Formula; Space group; Functional; Harmonic heat capacity CV at 298 K (r2SCAN) [J/(mol K)]; measured
2H-AgAlO2; -; r2SCAN, harmonic, at constant volume; 72.8; -
Mg2HgCdSe4; I-42m; r2SCAN+rVV10, harmonic, at constant volume; 188.0; -
Ca3SiO5; P63mc; r2SCAN, harmonic, at constant volume; 167.4; Ca3SiO5 (hatrurite, R3m): heat capacity 41.01 cal/(mol K) (298 K)
Na2W2O7; Ima2; r2SCAN, harmonic, at constant volume; 210; Na2W2O7 (Cmce): heat capacity 214.3 J/(mol K) (296.26 K)